Simulation summary

When O on As's site in CdInAsS (R3m) is calculated with hybrid DFT (HSE06), the (+/0) level relative to the valence band maximum is 0.91 eV and the (+/0) level's depth below the conduction band minimum is 0.00 eV.

When ScTeBr (No. 12) is calculated with rVV10, the harmonic average of the effective mass of holes over crystal directions is 0.518 m₀.